First-principles data

We ran r²SCAN with spin–orbit coupling on Cu₂CdSnTe₂Se₂ (Fmm2) (remark: The undoped crystal's own electrons and holes change the coefficient by 10 μV/K or more up to 10¹⁹ per cm³ at 300 K, up to 10²⁰ at 600 K and up to 10²⁰ at 900 K, and the second set's often at heavier doping and lower temperature too. Those values, of which some even have their sign reversed, hang on the overlap, and on giving electrons and holes the same relaxation time. r2SCAN can close a real gap. HSE06 gives these bands a gap of 0.39 eV) and found that its 300 K conductivity-to-relaxation-time ratio (undoped) is 1.5 ×10¹⁸ per Ω m s, its 600 K conductivity-to-relaxation-time ratio (undoped) is 3.4 ×10¹⁸ per Ω m s and its 900 K conductivity-to-relaxation-time ratio (undoped) is 5.9 ×10¹⁸ per Ω m s.
We ran HSE06 with spin–orbit coupling on BiIn3S4 (Cc) and found that its 600 K conductivity-to-relaxation-time ratio (undoped) is 0.00020 ×10¹⁸ per Ω m s and its 900 K conductivity-to-relaxation-time ratio (undoped) is 0.011 ×10¹⁸ per Ω m s.
When TlSe-type In₀.₅Ga₀.₅Se is calculated with HSE06 with spin–orbit coupling, the 300 K conductivity-to-relaxation-time ratio (undoped) is 0.26 ×10¹⁸ per Ω m s, the 600 K conductivity-to-relaxation-time ratio (undoped) is 1.6 ×10¹⁸ per Ω m s and the 900 K conductivity-to-relaxation-time ratio (undoped) is 3.7 ×10¹⁸ per Ω m s.
We ran r²SCAN with spin–orbit coupling on antimony sulfobromide (Pnma) and found that its σ_aa/τ at zero doping and T = 900 K is 3.7e-05 ×10¹⁸ per Ω m s, its σ_bb/τ at zero doping and T = 900 K is 0.00020 ×10¹⁸ per Ω m s and its conductivity-to-relaxation-time ratio (undoped, c direction, 900 K) is 7.9e-05 ×10¹⁸ per Ω m s.